BLYP predicts that PtNiAl$_2$ (No. 225) has a unit cell volume (16 atoms) of 227.2 Å³.
PBEsol predicts that TaNbSe$_8$ (No. 89) has a cell volume V of 219.7 Å³ and a number of formula units Z of 1.
r2SCAN+D4 predicts that half-Heusler TiCoSn has a cell volume V of 207.0 Å³ and a number of formula units Z of 4.
r2SCAN predicts that Ni$_2$AlSiGe$_2$ (No. 1) has a conventional cell volume (Z = 2) of 165.9 Å³.
CHGNet 0.3.0 (machine-learned potential) predicts that Lu$_4$PdGe$_8$ (No. 25) has a unit cell volume (Z = 1) of 261.1 Å³ and a volume per atom of 20.09 Å³.
r2SCAN gives Ag$_2$HgGeTe$_4$ (No. 121) a unit cell volume of 516.7 Å³, a number of atoms in the cell of 16 and a volume per atom of 32.29 Å³.
r2SCAN predicts that NbMn$_4$Ga$_2$C$_3$ (No. 166) has a conventional cell volume (hexagonal axes, 30 atoms) of 343.5 Å³ and a volume per atom of 11.45 Å³.
PBEsol predicts that NaO (No. 71) has a unit cell volume of 105.0 Å³, a number of atoms in the cell of 8 and a volume per atom of 13.12 Å³.
PBE gives CaZnTe$_2$ (No. 166) a conventional cell volume (hexagonal axes, 12 atoms) of 341.3 Å³.
PET-OMat-S (machine-learned potential) gives Cr$_2$WRh$_9$ (No. 164) a volume of the unit cell of 166.8 Å³ and a number of formula units Z of 1.
r2SCAN+rVV10 predicts that W<sub>2</sub>Co<sub>2</sub>TiHf (Imm2) has a volume of the unit cell of 180.1 Å³ and a number of formula units Z of 2.
r2SCAN predicts that Hf$_2$RhAs (No. 11) has a volume of the conventional unit cell (8 atoms) of 147.2 Å³.